Formula & Space group & Functional & Remark & Result \\
\hline
BaFe$_2$O$_4$ & Cmc2$_1$ & Boltzmann equation in r²SCAN+U & without scattering by spins & ratio of κ$_{ph}$ along the most conductive direction to that along the least conductive (300 K, Boltzmann equation, r²SCAN+U) 1.20; lattice thermal conductivity along the least conductive direction at 300 K (BTE, r2SCAN+U) 2.08 W/mK; κ$_l$,avg (300 K, phonon BTE, r2SCAN+U) 2.27 W/mK; average κ$_{lat}$ (r2SCAN+U, 300 K, grain size 50 nm) 1.4 W/mK \\
BaMn(AsO4)2 & C2/m & Boltzmann equation in r²SCAN+U & without scattering by spins & ratio of κ$_{ph}$ along the most conductive direction to that along the least conductive (300 K, Boltzmann equation, r²SCAN+U) 2.41; lattice thermal conductivity along the least conductive direction at 300 K (BTE, r2SCAN+U) 1.44 W/mK; average lattice thermal conductivity at 300 K (r2SCAN+U) 2.36 W/mK \\